Calculations on Zn5V4 [I4/mmm] with r²SCAN yield a volume of the unit cell of 247.1 Å³ and a number of formula units Z of 2.
With r²SCAN, we obtain for 3R-AgInO2 a unit cell volume (hexagonal axes) of 177.7 Å³ and a number of formula units Z of 3.